Calculated properties

According to rev-vdW-DF2, a sheet of HfPtS2Te2 (Pm) (2 layers) (remark: doubtful) has a work function of 5.5 eV.
According to crystal optics for second-harmonic generation (r²SCAN's bands, shifted to HSE06's gap), NaVN2 (I-42d, #122) (wavelength: 1550) has a birefringence at 1550 nm of 0.218 and a shortest phase-matched harmonic of 705 nm.
According to DFT-LDA, the (010) surface of CrNb2CN2 (Imm2) (4.3 Å film) has a work function of 3.7 eV.
According to GGA-PBEsol, cubic potassium bismuthide (external pressure of 1 GPa) has a lowest optical phonon at the zone centre (negative if imaginary) of 64.78 cm⁻¹.
At the PET-MAD-S 1.6+D3(BJ) (machine-learned potential) level, 2H-copper indium oxide (P63/mmc, #194) (external pressure of 2 GPa) shows a mean lattice thermal conductivity at 300 K of 15.64 W/(m K), a lattice thermal conductivity across the c axis at 300 K of 14.64 W/(m K), a lattice thermal conductivity along the c axis at 300 K of 17.66 W/(m K) and a mean lattice thermal conductivity at 300 K with a single isotope of each element of 15.88 W/(m K).
At the GGA-PBE level, Cs2FeTiO4 (I-4, #82) shows a largest atomic moment of 3.12 μB, a magnetisation of 0.00 T and a lead of parallel spins over the best other order of -8.9 meV per magnetic atom.
At the r2SCAN meta-GGA level, KBa3Ge4 (P2/m) shows a volume of 33 Å³ per atom.
At the DFT-LDA level, BaBe2S3 (Cmcm, #63) shows a depth of absorption at 30.4 nm by TDDFT of 116.7 nm, a depth of absorption at 58.4 nm by TDDFT of 9.0 nm, a reflectance at 30.4 nm by TDDFT of 0.43 %, a reflectance at 58.4 nm by TDDFT of 15.6 % and a depth of absorption at 30.4 nm over that at 58.4 nm of 12.9.